First-principles data

Rb2NaInF6 (space group #225) was studied in r2SCAN+D3(BJ), where its volume of the conventional unit cell (Z = 4) equals 631.9 Å³ and its volume per atom equals 15.80 Å³.
AuI (aurous iodide) (space group #138) was studied in PBE+D3(BJ), where its volume of the conventional unit cell (8 atoms) equals 251.2 Å³ and its volume per atom equals 31.40 Å³.
Within r²SCAN, ZnBe3MoN4 (space group #160) is found to have a volume of the conventional unit cell (hexagonal axes) of 227.1 Å³, a number of formula units Z of 3 and a volume per atom of 8.410 Å³.
VRh (space group #65) was studied in TM, where its volume of the conventional unit cell equals 107.2 Å³, its number of atoms in the cell equals 8 and its volume per atom equals 13.40 Å³.
Within r²SCAN, Hf2CdN (space group #194) is found to have a volume of the conventional unit cell (8 atoms) of 134.2 Å³.
Within WC, Cd3ZnSe4 (space group Amm2) is found to have a volume of the conventional unit cell (16 atoms) of 422.2 Å³.
Within r2SCAN+rVV10, Cu2Pd3Te4 (space group #8) is found to have a volume of the conventional unit cell (Z = 4) of 758.9 Å³ and a volume per atom of 21.08 Å³.
Within r²SCAN, NaEuPO4 (space group #63) is found to have a volume of the conventional unit cell (28 atoms) of 391.2 Å³.
Within PET-OMAD-S (machine-learned potential), GeSiC (space group Ima2) is found to have a volume of the conventional unit cell (Z = 4) of 162.4 Å³.
Ag3CrF7 (space group #8) was studied in r2SCAN+U, where its volume of the conventional unit cell equals 297.2 Å³, its number of atoms in the cell equals 22 and its volume per atom equals 13.51 Å³.
Within GGA-PBEsol, YS2 (yttrium disulfide) (space group #136) is found to have a volume of the conventional unit cell (Z = 2) of 159.2 Å³.
Within r²SCAN, Mg2Sn3O8 (space group #186) is found to have a volume of the conventional unit cell of 315.1 Å³ and a number of formula units Z of 2.
PtHfO4 (space group #13) was studied in r²SCAN, where its volume of the conventional unit cell (12 atoms) equals 139.3 Å³.
Mn2SiO4 (dimanganese silicate) (space group #148) was studied in r2SCAN+U, where its volume of the conventional unit cell (hexagonal axes) equals 1714 Å³ and its number of formula units Z equals 18.
Within GGA-PBE, BeAu4Se6 (space group #166) is found to have a volume of the conventional unit cell (hexagonal axes, Z = 3) of 886.4 Å³ and a volume per atom of 26.86 Å³.
ordered Sn0.5Si0.25Ge0.25Se2 (space group #44) was studied in GGA-PBEsol, where its volume of the conventional unit cell (24 atoms) equals 594.9 Å³.
Janus SnSSe was studied in DFT-LDA, where its volume of the conventional unit cell equals 70.07 Å³, its number of atoms in the cell equals 3 and its volume per atom equals 23.36 Å³.
Na2ZnBr4 (space group #62) was studied in PET-OMat-S (machine-learned potential), where its volume of the conventional unit cell (Z = 4) equals 879.2 Å³.
Bi6Se4S2Te3 (space group #2) was studied in r2SCAN+D3(BJ), where its volume of the conventional unit cell equals 454.1 Å³ and its number of formula units Z equals 1.
MnP (manganese monophosphide) (space group #62) was studied in CHGNet 0.3.0 (machine-learned potential), where its volume of the conventional unit cell equals 95.16 Å³ and its number of atoms in the cell equals 8.
Within GGA-PBEsol, Sc2Se2Te (space group #119) is found to have a volume of the conventional unit cell (Z = 2) of 278.9 Å³.
Within SevenNet-0 (machine-learned potential), YFeC2 (space group #9) is found to have a volume of the conventional unit cell of 197.8 Å³ and a number of atoms in the cell of 16.
Ba2PbTiO6 (space group #7) was studied in r²SCAN, where its volume of the conventional unit cell (60 atoms) equals 862.2 Å³.
MoZn4In8Sn3Sb16 (space group #115) was studied in r2SCAN+rVV10, where its volume of the conventional unit cell equals 1040 Å³ and its number of atoms in the cell equals 32.
Na3Ag3W2O6F6 (space group R-3) was studied in r²SCAN, where its volume of the conventional unit cell (hexagonal axes, Z = 3) equals 809.4 Å³.
Within r²SCAN, Y8GeP3S4 (space group #166) is found to have a volume of the conventional unit cell (hexagonal axes) of 1078 Å³, a number of formula units Z of 3 and a volume per atom of 22.45 Å³.
Within GGA-PBE, Sr2NiWO6 (space group I4/m) (remark: not the ground state) is found to have a volume of the conventional unit cell (Z = 2) of 250.3 Å³.
alpha-cristobalite-like carbon dioxide was studied in MACE-MPA-0 (machine-learned potential), where its volume of the conventional unit cell (Z = 4) equals 96.54 Å³.
BaGaSn2 (space group #129) was studied in r²SCAN, where its volume of the conventional unit cell equals 252.1 Å³ and its number of formula units Z equals 2.
Within GGA-PBE, Zn3O2S (space group Imm2) is found to have a volume of the conventional unit cell (Z = 2) of 174.5 Å³ and a volume per atom of 14.54 Å³.
Within r2SCAN+rVV10, ordered TlI0.25Br0.75 (space group #229) is found to have a volume of the conventional unit cell (16 atoms) of 517.3 Å³.
LiCaZnF6 (space group #149) was studied in GGA-PBEsol, where its volume of the conventional unit cell equals 109.8 Å³ and its number of formula units Z equals 1.